{"compound": "Zn3AuPt2", "space_group": "#123", "method": "DFT-r2SCAN", "reflectivity at 450 nm [%]": 49, "reflectivity at 550 nm [%]": 59, "reflectivity at 633 nm [%]": 70, "reflectivity at 650 nm [%]": 72}
{"compound": "VLaB4", "space_group": "#191", "method": "DFT-r2SCAN", "reflectivity at 450 nm [%]": 55, "reflectivity at 550 nm [%]": 64, "reflectivity at 633 nm [%]": 62, "reflectivity at 650 nm [%]": 61}
{"compound": "AlFe3", "space_group": "#166", "method": "DFT-r2SCAN", "reflectivity at 450 nm [%]": 50, "reflectivity at 550 nm [%]": 59, "reflectivity at 633 nm [%]": 62, "reflectivity at 650 nm [%]": 62}
{"compound": "Th3LaN4", "space_group": "#65", "method": "DFT-r2SCAN", "reflectivity at 450 nm [%]": 10, "reflectivity at 550 nm [%]": 18, "reflectivity at 633 nm [%]": 59, "reflectivity at 650 nm [%]": 65}